DFT results

Task: estimate the HSE06 result for Ga$_{4}$Zr$_{2}$Hf (space group Immm).
Answer: volume of the conventional unit cell (Z = 2) 259.4 Å³